Simulation summary

self-consistent phonons (a learned potential corrected by PBEsol, on DFT's structure as the potential relaxed it when warm) gives LiCaCl3 [R-3c] an onset temperature of dynamic stability by SCPH using a PBEsol-corrected machine-learning potential of 790 K, a static ω_min of the cell-doubling modes (SCPH, 300 K, PBEsol-corrected potential) of -32 cm^-1, a static frequency of the lowest zone-centre optic mode at 300 K from SCPH using a potential corrected to PBEsol of -36 cm^-1, a SCPH static-limit frequency of the lowest superlattice phonon at 300 K with a potential corrected to the PBEsol level of -36 cm^-1, a volume per atom at 300 K (SCPH, PBEsol-corrected ML potential) of 24.67 Å³/atom and an anharmonicity metric σA (SCPH, T = 300 K, relaxed with an MLFF corrected to the PBEsol level) of 0.48.